WP4O12 (C2/c, #15) / r2SCAN+U shifted to the HSE06 gap / refractive index at long wavelengths: 1.68 / electronic permittivity: 2.83 / refractive index at 589 nm: 1.71 / birefringence at long wavelengths: 0.047 / birefringence at 589 nm: 0.064 / onset of direct absorption at 1 per μm: 3.67 eV